Cs2KTl3Br6 (space group C2/m) was studied in r2SCAN+rVV10, where its effective mass of holes in the b direction equals 1.1 mₑ, its m<sub>h</sub>* along c equals 1.7 mₑ and its a-axis hole effective mass equals 22 mₑ.